At the r2SCAN+rVV10 with HSE06 band edges level, the NdN (100) [Fm-3m]/ScF3 (100) [Pm-3m] heterojunction (remark: 4f levels left out) shows a valence band lineup (NdN measured from ScF3) of 7.64 eV and a conduction band lineup (NdN measured from ScF3) of -0.65 eV.

At the PBEsol level, MgZnC2N4 (R-3m) (2 + 2 superlattice) shows an isotropic average of the lattice thermal conductivity tensor at 300 K of 5.277 W/(m K), a phonon thermal conductivity perpendicular to the c-axis at 300 K of 5.744 W/(m K), a phonon thermal conductivity along the c-axis at 300 K of 4.342 W/(m K) and an orientation-averaged phonon thermal conductivity at 300 K for isotopically pure material of 5.312 W/(m K).

According to PBEsol, rhombohedral Sc2SbS (R-3m) has a B0 of 87 GPa.

According to r2SCAN, Rh3Zn2Ge (Cmmm) has a σ_abs/V for a small spherical nanoparticle in water at λ = 400–700 nm of 15 μm²/μm³ and a σ_abs/V for a small spherical nanoparticle in water at λ = 700–1350 nm of 6.4 μm²/μm³.

At the r2SCAN level, MnPtCuZn (F-43m) shows a computed band gap of 0.00 eV.

At the r2SCAN + SOC level, orthorhombic W2O3(PO4)2 (Pnma) shows a valence-band spin splitting Δv of 0.00 meV, a valence-band spin-splitting constant of 0.00 eV Å, a conduction-band spin splitting of 0.00 meV and a spin-splitting parameter α of the conduction band of 0.00 eV Å.

At the r2SCAN level, cubic AgMn4S8 (F-43m) shows an average Bader volume of Ag of 20.3 Å³, an average Bader volume of Mn of 9.5 Å³ and an average Bader volume of S of 23.7 Å³.

According to PBEsol, Tl2Ga3P3S3 (Pm) (remark: doubtful) has an orientationally averaged electronic relative permittivity εr,∞ of 10.15 and a direction-averaged n(0) of 3.186.

At the r2SCAN level, trigonal CsNaNbF6 (P-31c) shows a number of electrons in occupied 5p states per Cs atom of 6.0, a cesium 5p band centre (filled states only, valence band top at zero) of -9.15 eV, a number of electrons in occupied 4d states per Nb atom of 2.5, a niobium 4d band centre (filled states only, valence band top at zero) of -5.71 eV, a number of electrons in occupied 2p states per F atom of 5.6 and a fluorine 2p band centre (filled states only, valence band top at zero) of -6.51 eV.

At the r2SCAN+rVV10 level, monoclinic C10H16N4Se3 (P21) shows an energy above the hull (EAH) of 181 meV per atom, an atomisation energy per atom of 4.34 eV/atom and a density of 2.10 g/cm^3.

At the r2SCAN level, cubic Tm5Mg24 (I-43m) shows a shear modulus of elasticity of 24.2 GPa, a Young's modulus of 61.0 GPa, a Poisson ratio of 0.26, a density of 3.40 g/cm^3, an incompressibility K of 42.8 GPa and an elastic anisotropy (universal index) of 0.33.

At the r2SCAN level, a (20-1) slab of monoclinic Nb2Se (C2/m) (outermost layer Se, subsurface Nb and Nb) shows an azimuthally averaged tensile surface stress of 0.3 N/m.